DFT results

| Formula | Symmetry | Theory | Result |
|---|---|---|---|
| orthorhombic Ti₃Pd₄In | No. 51 | r²SCAN | saturation magnetization 0.24 T; spin polarisation P(E_F) 33 % |
| Ca6Pt2N | P21/c | r²SCAN | Ca 3d partial density of states at the Fermi level per eV per Ca atom 0.32; Pt 5d partial density of states at the Fermi level per eV per Pt atom 0.075; N 2p partial density of states at the Fermi level per eV per N atom 0.23 |